| compound | space group | case | theory | binding energy of an extra nitrogen atom to the host lattice [eV] | excess volume of the cell with one added N atom over the pristine cell [Å^3] | total magnetic moment of the cell with one extra N atom relative to the pristine cell [μ_B] |
|---|---|---|---|---|---|---|
| Fe<sub>7</sub>Ni<sub>3</sub> | C2/m, no. 12 | N in an interstitial position | r²SCAN | -0.54 | 7.5 | -1.08 |
| Y5Si3 | P63/mcm | interstitial N | r²SCAN | 3.61 | -3.3 | 0.00 |